Formula; Space group; Case; Method; Work function φ [eV]
cubic Al10 V1(100) surface; Fd-3m; terminated by 2 Al over 4 Al; r2SCAN; 4.57
tetragonal B1 N1 Ni1 Sm1(001) surface; P4/nmm; no spin; r2SCAN; 2.22